{"compound": "c-BP", "method": "DFT-r2SCAN", "unit cell volume [Å³]": 93.43, "number of formula units Z": 4}
{"compound": "NbCoMo4", "space_group": "Cmm2", "method": "DFT-HSE06", "remark": "doubtful: a missing or small moment may come from starting with too little spin, or none", "volume of the conventional unit cell [Å³]": 178.0, "number of atoms in the cell": 12}
{"compound": "AlS", "space_group": "P63/mmc", "method": "optB86b-vdW", "unit cell volume (8 atoms) [Å³]": 174.7, "volume per atom [Å³]": 21.84}
{"compound": "BaGeF6", "space_group": "R-3", "method": "DFT-r2SCAN", "volume of the conventional unit cell (hexagonal axes, 24 atoms) [Å³]": 360.7}
{"compound": "Mo3Ru5", "space_group": "P-6m2", "method": "PET-MAD-S 1.6 (machine-learned potential)", "unit cell volume [Å³]": 114.6, "number of atoms in the cell": 8}
{"compound": "Pt3S2Se4", "space_group": "P-3m1", "method": "HSE06+D3(BJ)", "remark": "doubtful: it relaxed to a cell whose proportions differ from the given one's by over 8%", "unit cell volume [Å³]": 164.9, "number of atoms in the cell": 9}
{"compound": "Sc3IrZn2", "space_group": "P4/mmm", "method": "DFT-PBEsol", "conventional cell volume [Å³]": 104.3, "number of atoms in the cell": 6}
{"compound": "Ba4PtP", "space_group": "P2/m", "method": "SevenNet-0 (machine-learned potential)", "unit cell volume [Å³]": 312.1, "number of atoms in the cell": 6}
{"compound": "Hf8Al2C3N3", "space_group": "P-3m1", "method": "MACE-MPA-0 (machine-learned potential)", "cell volume (16 atoms) [Å³]": 224.4, "volume per atom [Å³]": 14.02}
{"compound": "CoSn-type RhPb", "method": "revPBE", "conventional cell volume (6 atoms) [Å³]": 131.8}
{"compound": "Y2ScInN4", "space_group": "P2/m", "method": "DFT-PBEsol", "conventional cell volume (8 atoms) [Å³]": 104.7}
{"compound": "Na2HgGeSe4", "space_group": "I-42m", "method": "DFT-r2SCAN", "unit cell volume [Å³]": 394.6, "number of formula units Z": 2, "volume per atom [Å³]": 24.66}
{"compound": "Y2PdAu", "space_group": "P4/mmm", "method": "DFT-r2SCAN", "volume of the unit cell [Å³]": 89.00, "number of formula units Z": 1, "volume per atom [Å³]": 22.25}
{"compound": "Mg15Cd", "space_group": "P-6m2", "method": "DFT-r2SCAN", "cell volume V [Å³]": 357.0, "number of formula units Z": 1}
{"compound": "FeTcF6", "space_group": "R-3", "method": "DFT-r2SCAN", "volume of the conventional unit cell (hexagonal axes) [Å³]": 313.2, "number of atoms in the cell": 24}
{"compound": "Ta3Cu2", "space_group": "I4/mmm", "method": "DFT-PBEsol", "volume of the unit cell [Å³]": 153.1, "number of formula units Z": 2, "volume per atom [Å³]": 15.31}
{"compound": "Ni4GeSi3", "space_group": "P21", "method": "DFT-r2SCAN", "unit cell volume [Å³]": 195.9, "number of formula units Z": 2}
{"compound": "Ag2Au2SnSb", "space_group": "P4mm", "method": "DFT-PBEsol", "cell volume (Z = 1) [Å³]": 119.6}
{"compound": "FeWN2", "space_group": "P63/mmc", "method": "DFT-r2SCAN", "volume of the unit cell [Å³]": 78.32, "number of formula units Z": 2}
{"compound": "VMoCu10", "space_group": "C2/m", "method": "DFT-r2SCAN", "remark": "doubtful", "volume of the unit cell [Å³]": 296.0, "number of formula units Z": 2}
{"compound": "Tl3SbCl6", "space_group": "P21/c", "method": "r²SCAN+rVV10", "volume of the unit cell [Å³]": 608.2, "number of formula units Z": 2}
{"compound": "NbW2Au3", "space_group": "P4/mmm", "method": "PET-OMat-S (machine-learned potential)", "unit-cell volume (6 atoms) [Å³]": 101.8}
{"compound": "ZnGeS2", "space_group": "P3m1", "method": "DFT-r2SCAN", "unit-cell volume [Å³]": 82.72, "number of formula units Z": 1}
{"compound": "rhombohedral V2O3", "method": "DFT-HSE06", "cell volume (hexagonal axes, 30 atoms) [Å³]": 301.8}
{"compound": "Hf2TiN3", "space_group": "P-3m1", "method": "DFT-PBE", "unit cell volume (Z = 1) [Å³]": 65.67}
{"compound": "Zr3NbAl2C2", "space_group": "P3m1", "method": "MACE-MPA-0 (machine-learned potential)", "cell volume [Å³]": 132.8, "number of atoms in the cell": 8}
{"compound": "PdSn4", "space_group": "Ccce", "method": "DFT-PBE", "cell volume (Z = 4) [Å³]": 512.0}
{"compound": "SnOF2", "space_group": "C2/c", "method": "DFT-r2SCAN", "unit cell volume (16 atoms) [Å³]": 217.9, "volume per atom [Å³]": 13.62}
{"compound": "Cd2HgS2Se", "space_group": "P3m1", "method": "DFT-PBE", "unit cell volume (Z = 1) [Å³]": 165.6}
{"compound": "CsHgN3O6", "space_group": "R3", "method": "DFT-r2SCAN", "cell volume V (hexagonal axes, 33 atoms) [Å³]": 511.8}
{"compound": "Mn3Pd7", "space_group": "I4/mmm", "method": "DFT-r2SCAN", "unit-cell volume (40 atoms) [Å³]": 592.8}
{"compound": "Nb2O5", "space_group": "P-1", "method": "DFT-r2SCAN", "unit cell volume [Å³]": 98.06, "number of atoms in the cell": 7, "volume per atom [Å³]": 14.01}